Computed values

DFT-PBEsol run on LuOF (R-3m) finished: minimum optical phonon frequency ω_min at the Γ point (imaginary modes negative) = 98.09 cm^-1, linear CTE α_avg (300 K) = 11.60 ppm/K, average Grüneisen parameter at 300 K = 1.923, constant-pressure heat capacity at 300 K = 63.51 J/(mol K), S at 298.15 K = 69.75 J/(mol K)
DFT-PBEsol run on NaLaS2 (sodium lanthanum sulfide) (R-3m) finished: minimum optical phonon frequency ω_min at the Γ point (imaginary modes negative) = 114.9 cm^-1, linear CTE α_avg (300 K) = 18.70 ppm/K, average Grüneisen parameter at 300 K = 1.393, constant-pressure heat capacity at 300 K = 96.52 J/(mol K), S at 298.15 K = 135.36 J/(mol K)
DFT-PBEsol run on AlCu2Co (P4/mmm) finished: minimum optical phonon frequency ω_min at the Γ point (imaginary modes negative) = 175.8 cm^-1, linear CTE α_avg (300 K) = 11.72 ppm/K, average Grüneisen parameter at 300 K = 1.852, constant-pressure heat capacity at 300 K = 93.96 J/(mol K), S at 298.15 K = 109.48 J/(mol K)
PET-OMAD-S (machine-learned potential) run on MgPdF6 (R-3) finished: minimum optical phonon frequency ω_min at the Γ point (imaginary modes negative) = 130.0 cm^-1, linear CTE α_avg (300 K) = 24.36 ppm/K, average Grüneisen parameter at 300 K = 0.775, constant-pressure heat capacity at 300 K = 164.40 J/(mol K), S at 298.15 K = 175.44 J/(mol K)